Simulation summary

Ag2 Al1 Ga1 Te4 (Pc, #7) / LDA (remark: doubtful: it includes the strain energy of another functional's geometry) / ΔH_mix relative to AgAlTe₂ (Pmn21) and AgGaTe₂ (Pmn21) -0.061 meV/atom